crystal & symmetry & method & remark & result \\
\hline
MgAgCu & Imma & PBE & doubtful: the cell isn't fully relaxed & unit cell volume (Z = 4) 207.8 Å³ \\
BaTcN3 & Cmcm & SevenNet-l3i5 (machine-learned potential) & - & conventional cell volume (Z = 4) 338.4 Å³ \\
Bi2Ni2O5 & P-1 & r²SCAN+U+rVV10 & - & cell volume V (Z = 8) 1003 Å³ \\
Y3AgPd8Bi4 & I4/mmm & r²SCAN & - & unit-cell volume 655.6 Å³; number of atoms in the cell 32 \\
Ta12Ni11B10 & P-6m2 & revTPSS & - & unit cell volume (Z = 1) 380.2 Å³ \\
GaNH2 & P3m1 & LDA & - & unit cell volume 39.95 Å³; number of formula units Z 1; volume per atom 9.987 Å³ \\
PbO & Pmn21 & SevenNet-0+D3(BJ) (machine-learned potential) & - & unit cell volume 73.26 Å³; number of atoms in the cell 4 \\
AgAuSrO2 & C2/c & LDA & - & volume of the unit cell (20 atoms) 324.2 Å³ \\